Simulation summary

Calculations on GdNi9Si4 (I4/mcm, tetragonal) with PBE+U yield a unit cell volume of 689.9 Å³, a number of formula units Z of 4 and a volume per atom of 12.32 Å³.

Calculations on Ca3GaN (Pm-3m, cubic) with vdW-DF3-opt1 yield a unit cell volume of 110.9 Å³ and a number of formula units Z of 1.

With DFT-r2SCAN, we obtain for LaLuScAu3 (I4/mmm, tetragonal) a unit cell volume (Z = 4) of 535.1 Å³.

Calculations on NbTaTi2Si4 (Pmmm, orthorhombic) with DFT-PBEsol yield a unit cell volume of 118.9 Å³ and a number of atoms in the cell of 8.